{"compound": "Ga2Si2O7", "space_group": "P2_1/c", "system": "substitutional Mg impurity at the Ga site", "method": "r2SCAN with HSE06 band edges", "emission linewidth at 300 K for electron capture by the 0 charge state [eV]": 0.84}